First-principles data

[r2SCAN meta-GGA] RhZn6 (space group Fm-3m, cubic): colour CIELAB (L*) = 74, colour CIELAB (a*) = 11, colour CIELAB (b*) = -3, colour CIELAB (C*) = 12
[r2SCAN+rVV10] Ga2InTe4 (space group I-42m, tetragonal): colour CIELAB (L*) = 64, colour CIELAB (a*) = -3, colour CIELAB (b*) = -7, colour CIELAB (C*) = 8